DFT results

Compound, Space group, Theory, Result
Ni2AgSn2, P3m1, PBE, cell volume V (Z = 1) 88.55 Å³; volume per atom 17.71 Å³
Li2PdH2, I4/mmm, r2SCAN, unit cell volume 97.90 Å³; number of atoms in the cell 10
B2AlN3, R3, PET-OMat-S+D3(BJ) (machine-learned potential), "unit-cell volume (hexagonal axes, 36 atoms) 265.5 Å³"
CdF2·2H2O, C222_1, r2SCAN+rVV10, volume of the unit cell 324.7 Å³; number of formula units Z 4; volume per atom 9.020 Å³
V5CrRu4, P4/mmm, rev-vdW-DF2, volume of the conventional unit cell (10 atoms) 130.8 Å³
BiAsS3, Pnma, r2SCAN, volume of the unit cell (20 atoms) 505.2 Å³
UCoAl, P-62m, PBEsol, unit cell volume 143.1 Å³; number of formula units Z 3; volume per atom 15.90 Å³
Hf2Pd3Pt, P4mm, r2SCAN, volume of the unit cell 101.5 Å³; number of atoms in the cell 6
MgTiAgIn, P4mm, vdW-DF, unit cell volume (4 atoms) 80.91 Å³; volume per atom 20.23 Å³
Hf3RhFe2Al3, P-62m, r2SCAN, unit cell volume (9 atoms) 141.8 Å³
Nb6GeSb, Pm-3, r2SCAN, unit cell volume (Z = 1) 142.0 Å³; volume per atom 17.75 Å³
Ba2PtNiSb2, P-6m2, MACE-MPA-0 (machine-learned potential), unit-cell volume (6 atoms) 176.4 Å³